## LaMg7Ni5 in Imm2
r2SCAN results
mean Bader atomic volume of lanthanum: 24.1 Å³
mean Bader atomic volume of magnesium: 8.0 Å³
mean Bader atomic volume of nickel: 28.0 Å³

## titanium tin oxide (Ti2SnO6) in Ima2
MACE-MPA-0 (machine-learned potential) results
volume per atom: 19.7 Å3/atom